Calculated properties

Within r²SCAN, SrBr2 (I41/amd) is found to have a density of 3.20 g/cm^3, an energy relative to competing phases of 50 meV/atom and an atomization energy per atom of 3.86 eV/atom. In the lab, SrBr2 (P4/n) shows a density of 4216 kg/m³ (297 K) and a cohesive energy of 3.83 eV per atom (heats of formation).
Within GGA-PBEsol, NiAl (P-6m2) is found to have a density of 5.843 g/cm^3, a ⟨d_NN⟩ of 2.463 angstrom, a length of lattice vector a of 2.723 angstrom, a cell parameter along the c axis of 3.792 angstrom and an average nearest-neighbor distance at the 12-coordinate Ni site of 2.593 angstrom. In experiments on NiAl (B2, Pm-3m), the density is 5.96 g/cm³.
Co₂Cs₃O₅ (C2/m, monoclinic) was studied in r²SCAN, where its density equals 4.90 g/cm^3, its energy relative to competing phases equals 22 meV/atom and its atomization energy per atom equals 4.01 eV/atom.
Within r²SCAN, MoWO₆ (R3, rhombohedral) is found to have a density of 5.79 g/cm^3, an energy relative to competing phases of 19 meV/atom and an atomization energy per atom of 6.00 eV/atom.